First-principles data

Crystal, System, Theory, Remark, Number of unpaired spins in charge state +4, Number of unpaired spins in charge state +3, Number of unpaired spins in charge state +1, Number of unpaired spins in charge state 0
NZP-type RbZr2P3O12, point defect Zr_i, r²SCAN with HSE06 band edges, further charges may be stable, 0.00, 1, 1, 0.00